crystal & space group & case & method & remark & result \\
\hline
magnesium silver chloride Mg$_2$AgCl$_5$ & Cmcm, No. 63 & - & vdW-DF2 & - & V/N 24.2 Å³ per atom \\
Ru-In-Sn compound RuInSn & P4/nmm, No. 129 & - & DFT (r2SCAN) & - & number of electrons in occupied 4d states per Ru atom 7.6; ruthenium 4d band centre (filled states only, Fermi level at zero) -2.13 eV; number of electrons in occupied 5s states per In atom 1.1; indium 5s band centre (filled states only, Fermi level at zero) -5.98 eV; number of electrons in occupied 5p states per In atom 1.9; indium 5p band centre (filled states only, Fermi level at zero) -3.76 eV \\
La-Ni-Zn compound LaNi$_2$Zn & R$\bar{3}$m, No. 166 & - & DFT (r2SCAN) & - & magnitude of the Ni quadrupole coupling constant 22.7 MHz; highest zero-field quadrupole resonance frequency of the Ni nuclei 11.4 MHz; electric field gradient V$_{zz}$ at Zn 9.44 ×10²¹ V/m²; η$_Q$(Zn) 0.00; magnitude of the Zn quadrupole coupling constant 27.8 MHz; highest zero-field quadrupole resonance frequency of the Zn nuclei 8.35 MHz \\
nickel iridium telluride Ni$_2$IrTe$_6$ & C2/m, No. 12 & 193Ir Mössbauer spectrum & r2SCAN+rVV10 & - & isomer shift (IS) at the Ir site relative to Ir metal -0.51 mm/s \\
BaZn$_2$Si$_2$O$_7$ & Cmcm, No. 63 & Ni on the Zn site & hybrid DFT (HSE06) & - & transition level ε(+1/0) measured from the VBM 1.00 eV; transition level ε(+1/0) measured down from the CBM 4.27 eV; transition level ε(0/-1) measured from the VBM 4.81 eV; transition level ε(0/-1) measured down from the CBM 0.46 eV \\
La6Mg23Ru & Fm-3m & - & DFT (r2SCAN) & - & average La Bader charge 1.08 e; average Mg Bader charge -0.15 e; average Ru Bader charge -1.87 e \\
Hg2As3P & P212121 & (103) surface & DFT (r2SCAN) & - & surface formation energy 0.36 J/m^2 \\
RhSF & P3m1 & F on S's site & r2SCAN+rVV10 with HSE06 band edges & - & number of unpaired electrons in the +1 charge state 0.00; number of unpaired electrons in the 0 charge state 1; number of unpaired electrons in the -1 charge state 2 \\
cubic Na$_2$S & - & H interstitial defect & r2SCAN with HSE06 band edges & - & number of unpaired electrons in the +1 charge state 0.00; number of unpaired electrons in the 0 charge state 1; number of unpaired electrons in the -1 charge state 0.00 \\
Bi₂AlHf₄ & I4/mcm & - & DFT (r2SCAN) & - & mass density 11.9 g/cm3 \\
Pb(111)/BiOCl monolayer & - & - & r2SCAN+rVV10 with HSE06 band edges & this method failed a lab check: a barrier's change between two contacts, against spectra & φ$_{Bp}$ 3.859 eV \\
KHIBr & Pm, No. 6 & - & r2SCAN+rVV10 & - & electric field gradient V$_{zz}$ at Br 49.2 ×10²¹ V/m²; η$_Q$(Br) 0.06; magnitude of the Br quadrupole coupling constant 367 MHz; highest zero-field quadrupole resonance frequency of the Br nuclei 184 MHz \\
ScVO2(SeO3)2 & P21/c & - & hybrid DFT (HSE06) & - & computed lowest direct bandgap 3.96 eV; computed E$_g$ (with SOC) 3.96 eV \\
4H-SiC/Ta$_{0.8}$Nd$_{0.2}$O$_{2.3}$ interface & - & - & r2SCAN with hybrid band edges & a learned potential made the glass; 4f levels left out & hole injection barrier 2.185 eV \\
Mg-Au-Cd compound Mg$_3$Au$_6$Cd & P2$_1$/m, No. 11 & (001) surface & DFT (r2SCAN) & - & surface formation energy 0.91 J/m^2 \\
Ca-Au-Zn compound Ca$_4$AuZn & P4/mmm, No. 123 & - & DFT (r2SCAN) & - & G-modulus 16.2 GPa; tensile modulus 41.0 GPa; Poisson's ratio (μ) 0.27; mass density 3.92 g/cm3; K 29.4 GPa; A$_U$ 0.08 \\
Ti5Si3O & P63/mcm & - & DFT (r2SCAN) & - & bulk modulus B$_0$ 173 GPa \\
thorium iron carbide ThFeC & P4$_2$/mmc, No. 131 & double counting: fixed, bands: r2scan, kelvin: 600 & r2SCAN+DMFT at 600 K with a fixed double counting & - & magnetic-ion contribution to the states at the poorer edge of the DMFT gap (0 if there is no gap or a wide band sets it) 0.00 % \\
defect chalcopyrite CdAl$_2$Te$_4$ & - & - & DFT (r2SCAN) & - & V/N 33.1 Å³ per atom \\
Hf-Ga compound Hf$_5$Ga$_6$ & Cmmm, No. 65 & - & DFT (r2SCAN) & - & avg. Im ε$_{inter}$ for λ from 800 to 2500 nm 27 \\
hafnium titanium oxide HfTiO$_4$ & P2$_1$2$_1$2, No. 18 & free carriers (electrons) & r2SCAN + spin-orbit coupling & The electrons are so heavy that they may hop rather than move in bands, which the calculation assumes & Seebeck coefficient (1e+18 cm⁻³ doping, 900 K) -866 uV/K; Seebeck coefficient (1e+19 cm⁻³ doping, 900 K) -668 uV/K; Seebeck coefficient (1e+20 cm⁻³ doping, 900 K) -470 uV/K; Seebeck coefficient (1e+21 cm⁻³ doping, 900 K) -273 uV/K \\
strontium lanthanum hafnium oxide SrLa$_2$HfO$_6$ & R3, No. 146 & - & DFT (r2SCAN) & signs depend on the cell's orientation & piezoelectric strain tensor component d$_{11}$ -1.9 pC/N; piezoelectric strain tensor component d$_{14}$ -0.1 pC/N; piezoelectric strain tensor component d$_{15}$ -7.2 pC/N; piezoelectric strain tensor component d$_{22}$ -1.1 pC/N; piezoelectric strain tensor component d$_{31}$ 0.6 pC/N; piezoelectric strain tensor component d$_{33}$ -11.7 pC/N \\
La-Sc-Ni-Sn compound LaScNi$_2$Sn$_2$ & P$\bar{3}$m1, No. 164 & - & PBEsol+DMFT & - & largest long-lived d-shell local moment in the paramagnetic state 0.050 μB; largest instantaneous d-electron local moment 0.989 μB; mass enhancement m*/m 1.193 \\
ilmenite AgSbO3 & R-3 & - & DD-RSH-CAM with spin-orbit coupling & - & computed bandgap difference (lowest direct − fundamental, DD-RSH-CAM) 0.03 eV \\
potassium mercury palladium fluoride KHgPdF$_6$ & C2, No. 5 & - & hybrid DFT (HSE06) & - & highest Pd on-site moment magnitude within atom-centered spheres 0.62 μB; highest F on-site moment magnitude within atom-centered spheres 0.11 μB \\
barium indium silicide Ba$_2$InSi & Amm2, No. 38 & - & DFT (r2SCAN) & - & DOS(E$_F$) 0.48 per eV per atom \\
potassium lithium palladium fluoride KLiPdF$_6$ & P312, No. 149 & - & r2SCAN shifted to the HSE06 gap & - & long-wavelength refractive index 1.57; ε$_∞$ 2.45; refractive index n (λ = 589 nm) 1.59; optical birefringence (λ → ∞) 0.027; Δn at 589 nm 0.031; Abbe value 31 \\
iron tin antimonide Fe$_2$SnSb$_2$ & C2/c, No. 15 & - & DFT (r2SCAN) & - & DOS(E$_F$) 0.62 per eV per atom \\
Mg-Au-Zn compound MgAuZn & Cmcm, No. 63 & - & DFT (r2SCAN) & metallic, and in good metals electrons carry most of the heat & B/G 2.56; v$_l$ 3.78 km s⁻¹; transverse wave speed c$_T$ 1.92 km s⁻¹; Debye-averaged speed of sound 2.15 km s⁻¹; Debye temperature 246 K; amorphous limit of the lattice thermal conductivity 0.63 W/m·K \\
CuHg2BS4 & I-4 & (102) surface, ending in S over CuHg2BS, from the bulk band edges & DFT (r2SCAN) & - & surface ionization potential 5.43 eV \\
NiI$_2$F$_2$ & Cmmm, No. 65 & - & r2SCAN+U+rVV10 & - & product of resistivity and electron mean free path along the least favourable axis 32.0 ×10⁻¹⁶ Ω m²; spin polarization of the current -6 % \\
CuAlP2S6 & R3 & at 300 K & r2SCAN+rVV10 & - & frequency at 50% cumulative lattice thermal conductivity for 100 nm grains 61 cm⁻¹; frequency at 90% cumulative lattice thermal conductivity for 100 nm grains 109 cm⁻¹ \\